First-principles data

formula, symmetry, theory, remark, result
copper(III) fluoride (CuF3), "C2/m, monoclinic", HSE06+D3(BJ), -, cell volume V (Z = 4) 196.3 Å³
W4Ti, "R-3m, rhombohedral", rev-vdW-DF2, -, "volume of the conventional unit cell (hexagonal axes, Z = 3) 237.0 Å³; volume per atom 15.80 Å³"
titania(B), -, PBEsol, -, cell volume V 284.3 Å³; number of atoms in the cell 24
GaAl4Sb5, "Imm2, orthorhombic", PET-MAD-S 1.6 (machine-learned potential), -, unit-cell volume 588.5 Å³; number of formula units Z 2
Ca3Al2As4, "C2/c, monoclinic", r2SCAN+rVV10, -, conventional cell volume (Z = 4) 860.8 Å³
B2 lead(II) selenide, -, rev-vdW-DF2, -, volume of the conventional unit cell 52.86 Å³; number of atoms in the cell 2
Li2PtI6, P-31m, r2SCAN+rVV10, -, unit cell volume (9 atoms) 294.7 Å³
Pt2HgIn, I4/mmm, PBE, -, volume of the conventional unit cell (8 atoms) 144.3 Å³
HgP2, "P6_3/mmc, hexagonal", LDA, doubtful: it relaxed to a cell whose proportions differ from the given one's by over 8%, cell volume V 120.6 Å³; number of formula units Z 2
Cs2TlInO4, "P2/m, monoclinic", PBEsol, -, unit cell volume 138.3 Å³; number of formula units Z 1
titanium ditelluride (TiTe2), "Cm, monoclinic", SCAN+rVV10, -, volume of the unit cell (Z = 2) 167.5 Å³
Al3As2Sb, P3m1, PBEsol, -, unit cell volume 299.5 Å³; number of atoms in the cell 12; volume per atom 24.96 Å³
GeSb2Se4, "R3m, rhombohedral", r2SCAN+rVV10, -, unit cell volume (hexagonal axes) 544.5 Å³; number of formula units Z 3
cubic BaCl2, Fm-3m, PBE, -, volume of the unit cell (12 atoms) 403.8 Å³
gold monosulfide (AuS), "P2_1/c, monoclinic", PBEsol, -, volume of the conventional unit cell 158.8 Å³; number of atoms in the cell 8; volume per atom 19.85 Å³
Ta3CoNi2Si3, "P3m1, trigonal", PBEsol, -, unit cell volume (Z = 1) 133.3 Å³; volume per atom 14.81 Å³
Ca4NiS6, R-3c, PBEsol, -, unit cell volume (hexagonal axes) 1332 Å³; number of atoms in the cell 66
NbVCN, "P3m1, trigonal", r2SCAN, -, cell volume (Z = 1) 40.23 Å³
TiIrCu2, "P4/mmm, tetragonal", PET-OMat-S (machine-learned potential), -, conventional cell volume 53.78 Å³; number of formula units Z 1; volume per atom 13.44 Å³
CaLaGa3OS6, "P2_1, monoclinic", r2SCAN+rVV10, -, volume of the conventional unit cell (24 atoms) 519.8 Å³
Hg3SiO5, "P-1, triclinic", r2SCAN+rVV10, -, cell volume V 279.9 Å³; number of atoms in the cell 18
Sr2Zn2Bi3, "Cmcm, orthorhombic", r2SCAN+rVV10, -, conventional cell volume (Z = 4) 820.4 Å³
AgAl5Se8, "Cm, monoclinic", HSEsol, -, unit cell volume (Z = 2) 729.1 Å³; volume per atom 26.04 Å³
BeGa23Nb5PO48, "P1, triclinic", r2SCAN, -, cell volume V 870.5 Å³; number of atoms in the cell 78
In2GaBBi2Sb2, "Pmm2, orthorhombic", HISS, -, unit-cell volume 236.8 Å³; number of atoms in the cell 8
MgPb5, P-62m, TM, -, cell volume V (6 atoms) 171.0 Å³
rhombohedral aluminium carbide, -, MACE-MPA-0+D3(BJ) (machine-learned potential), -, unit-cell volume (hexagonal axes) 239.2 Å³; number of atoms in the cell 21
tellurium trioxide (TeO3), "R-3m, rhombohedral", r2SCAN, -, "unit cell volume (hexagonal axes, Z = 30) 1723 Å³"
SiTeS, "P2_1/c, monoclinic", r2SCAN+rVV10, -, volume of the conventional unit cell (Z = 4) 349.6 Å³
Cu10Zn4FeGe5S20, "C2, monoclinic", r2SCAN, -, volume of the unit cell (80 atoms) 1479 Å³
Sc8Co2Al, "C2/m, monoclinic", r2SCAN, -, cell volume (22 atoms) 463.5 Å³; volume per atom 21.07 Å³
dimagnesium carbide (Mg2C), "Fm-3m, cubic", PBEsol, -, volume of the unit cell 159.4 Å³; number of atoms in the cell 12; volume per atom 13.29 Å³